Computed values

## diamond cubic Si, S on a lattice site neighboring Sn on a lattice site
DFT-HSE06 results
remark: shallow levels aren't counted
max. stable charge state: 2 e
lowest stable net charge: 0 e